First-principles data

Crystal & Symmetry & Theory & Site-projected magnetic moment of U [μB] \\
\hline
Cs₃F₆U & No. 12 & r²SCAN+U & 2.48 \\